We ran r2SCAN meta-GGA on Mg$_{3}$PdAu$_{2}$Ga$_{3}$ (#189) and found that its energy above hull is 0.0 meV/atom, its cohesive energy is 3.25 eV/atom, its states at Fermi level is 0.34 per eV per atom, its unenhanced Sommerfeld coefficient is 7.20 mJ/(mol K²), its density is 8.43 g/cm³ and its formation energy with spin-orbit coupling is -0.529 eV/atom.